Simulation summary

- NaNO2 (space group Imm2): revPBE (remark: the highest of several in any direction) LO phonon at Γ 1302 cm⁻¹